Calculated properties

[r²SCAN] La₂NiCu₂ [Cmcm]: K_0 = 62 GPa
[r²SCAN] Ti₃Ru₄Si [R3̄m]: K_0 = 247 GPa